First-principles data

BeAg2SiO4 (space group C222)
functional: r²SCAN
net magnetic moment: 0.00 μB/formula unit

AuCsSb (space group Cmcm)
functional: HSEsol
total magnetic moment per formula unit: 0.00 μB

ScFe3O6 (space group Cm)
functional: r2SCAN+U
magnetic moment: 0.00 μB per formula unit

CoSr2O2Cl2 (space group I4/mmm)
functional: v2-sregTM
remark: other calculations of this phase find no net moment
magnetic moment: 2.53 μB/formula unit

Ti16La2Ba13O48 (space group R3m)
functional: r²SCAN
total spin moment per formula unit: 0.00 μB

PdNi (space group R-3m)
functional: GGA-PBEsol
net magnetic moment: 1.08 μB per formula unit

PtCuLa2O6 (space group C2/m)
functional: r²SCAN
net magnetic moment: 0.00 μB per formula unit

SiCl4 (space group P21/c)
functional: r2SCAN+D4
total spin moment: 0.00 μB/formula unit

Hf3InN2 (space group P6_3/mmc)
functional: r²SCAN
magnetic moment: 0.00 μB per formula unit

GdFe3B4O12 (space group R32)
functional: PBE+D3
remark: D3 may have made this false; in its own antiferromagnetic order
net moment per formula unit: 0.00 μB

CrGa2N3 (space group C2/m)
functional: PBE0
net magnetic moment: 0.00 μB/formula unit

ReSr2O4 (space group I4/mmm)
functional: HSE
total spin moment: 0.00 μB/formula unit